compound; space group; system; theory; remark; result
WTe2; No. 12; -; r2SCAN+rVV10; -; Fermi-level density of states g(EF) in the presence of SOC 0.13 per eV per atom
BaYGaS4; No. 11; electrons in the conduction band; r2SCAN+SOC; -; "Seebeck coefficient α for a doping density of 1e+18/cm³ at 900 K -583 μV/K; Seebeck coefficient α for a doping density of 1e+19/cm³ at 900 K -385 μV/K; Seebeck coefficient α for a doping density of 1e+20/cm³ at 900 K -196 μV/K; Seebeck coefficient α for a doping density of 1e+21/cm³ at 900 K -55 μV/K"
InGa2P3; No. 119; biaxially strained by +2.4% in the (001) plane; GFN1-xTB (tight binding); without LO-TO splitting; ω_max(Γ) 333 cm⁻¹
LaCl2Br; No. 166; -; HSE06+D3; -; calculated Eg (direct) 4.617 eV
Pm-3m KMnF3(100) grown on F-43m GaAs(100); -; -; r2SCAN+rVV10 with HSE06 band edges; -; "valence-band offset (KMnF3 minus GaAs) -1.16 eV; conduction-band offset (KMnF3 minus GaAs) 2.61 eV"
Sr3O2(AsO4); No. 36; -; r2SCAN; -; "modulus of rigidity (G) 27.8 GPa; Young's modulus (Y) 72.6 GPa; Poisson's ratio ν 0.30; density ρ 4.32 g/cm^3; bulk modulus (K) 60.8 GPa; universal anisotropy factor AU 0.54"
9R-BaMnO3; R-3m; -; GW (G0W0 from r2SCAN); -; "calculated minimum direct band gap 3.55 eV; calculated band gap with SOC 3.51 eV; Z_VBM 0.70; spectral weight of the quasiparticle peak at the CBM 0.71"
hcp Au; No. 194; -; PBEsol; -; lowest ω_opt(Γ) (< 0 if imaginary) 40.60 cm⁻¹
Zr6PdSn2; P31m; -; r2SCAN; -; electronic density of states near the Fermi level (within about 0.4 eV) 0.890 states/eV per atom
AgZn3Ga12; No. 12; -; r2SCAN; elastically unstable; "stiffness matrix element C11 115 GPa; stiffness matrix element C12 42.4 GPa; stiffness matrix element C13 58.0 GPa; stiffness matrix element C22 79.9 GPa; stiffness matrix element C23 62.6 GPa; stiffness matrix element C33 64.7 GPa"
MnTiTaO6; P42nm; -; HSE06; -; "calculated minimum direct band gap 2.65 eV; calculated band gap with SOC 2.64 eV"
Ba3CaTiWO9; No. 186; -; r2SCAN; -; "dE_g/dP -5.2 meV/GPa; calculated V(dE_g/dV) 0.56 eV; calculated direct band gap deformation potential ∂Eg,dir/∂ln V 0.56 eV; bulk modulus (K) 107 GPa"
TaMnIrAl; No. 216; -; r2SCAN; -; "first-neighbor distance r(Mn–Al) 2.63 Å; first-neighbor distance r(Ta–Ir) 2.63 Å; first-neighbor distance r(Ta–Mn) 2.63 Å"
SrGeS3; No. 12; -; r2SCAN+rVV10; -; "Ge quadrupolar coupling magnitude 37.2 MHz; highest zero-field quadrupole resonance frequency of the Ge nuclei 5.68 MHz"
BaLa2Nb2O9; I4/mmm; +1% uniaxial strain along [100], other dimensions held; PBEsol; -; "hole eff. mass (directional harmonic avg.) 1.811 m₀; elastic strain energy 1.169 meV/atom; uniaxial stress σ (positive in tension) 3.076 GPa"
Ag2PdAlF6; No. 2; -; r2SCAN; -; "electron DOS mass mde 0.97 m₀; effective conduction band density of states (300 K) 2.4e+19 cm⁻³; energy separation to the next conduction band of the same spin 0.40 eV; effective mass (holes) 7.0 m₀; m*_DOS,h 7.3 m₀; Nv at 300 K 5e+20 cm⁻³"
CsNaPdAs2; Cmcm; -; r2SCAN+rVV10; -; "Cs 5p orbital occupancy per atom 6.0; barycentre of the filled part of the Cs 5p band referenced to the valence band edge Ev -9.37 eV; Pd 4d orbital occupancy per atom 9.3; barycentre of the filled part of the Pd 4d band referenced to the valence band edge Ev -2.74 eV; As 4s orbital occupancy per atom 1.7; barycentre of the filled part of the As 4s band referenced to the valence band edge Ev -10.69 eV"
Sr2(CN2)ICl; Cm; -; r2SCAN; -; average electron effective mass 0.48 m₀
Li3PtPd8; No. 166; -; HSE06; -; formation energy per atom -0.18 eV atom⁻¹
Cd31CrO16Te16; C2; -; HSE06; -; calculated Eg 0.00 eV
LiCuPdO4; No. 74; -; r2SCAN; -; ⟨μ_spin(Cu)⟩ including induced moments 2 μ_B
CaGaSb; No. 62; -; r2SCAN+rVV10; -; V/N 27.7 A^3/atom
Cr2MoMn; No. 166; -; PBEsol; doubtful; formation energy per atom 0.10 eV atom⁻¹
Ga4P3As; No. 160; -; r2SCAN; -; "lowest ω_opt(Γ) (< 0 if imaginary) 60.40 cm⁻¹; average lattice thermal conductivity at 300 K 45.41 W/m·K; in-plane (⊥ c) lattice thermal conductivity at 300 K 50.42 W/m·K; lattice thermal conductivity (κxx + κyy + κzz)/3 at 300 K with one isotope per element 47.38 W/m·K"
Na3FeO3; No. 9; -; r2SCAN+U; -; "average QTAIM charge of Na 0.86 e; average QTAIM charge of Fe 1.69 e; average QTAIM charge of O -1.42 e"
amorphous Si4O5N2; -; W on Si's site, mean over sites; HSE06; "this method failed its lab check in oxides; a learned potential made the glass; HSE06 spreads holes too much in silica"; "(2+/+) charge transition level above the VBM 0.52 eV; (2+/+) charge transition level below the CBM 4.94 eV; (+/0) charge transition level above the VBM 2.29 eV; (+/0) charge transition level below the CBM 3.16 eV; (0/-) charge transition level above the VBM 3.68 eV; (0/-) charge transition level below the CBM 1.77 eV"
CoNb3Te6; No. 182; -; r2SCAN; -; magnetic moment 0.00 μ_B/atom
Ba3LaAg4; No. 123; neutral La self-interstitial (La_i), pure-element reservoirs, 32-atom supercell; r2SCAN+rVV10; -; formation energy E_f 1.97 eV
HfZr4C5; No. 12; Ti substitutional on Zr (Ti_Zr) (site 1 of 2), substituted fraction x = 1/12; r2SCAN; -; ΔE_sub 0.56 eV
Mg2GaAsN4; No. 31; -; r2SCAN; -; electronic part of the relative permittivity at the r²SCAN level 4.68
Ag(O2)F; No. 4; -; r2SCAN+rVV10; -; stiffness matrix element C46 -1.2 GPa
Ba(BF4)(PF6); No. 189; electrons in the conduction band; HSE06+SOC; -; "Seebeck coefficient α for a doping density of 1e+18/cm³ at 300 K -432 μV/K; Seebeck coefficient α for a doping density of 1e+19/cm³ at 300 K -239 μV/K; Seebeck coefficient α for a doping density of 1e+20/cm³ at 300 K -82 μV/K"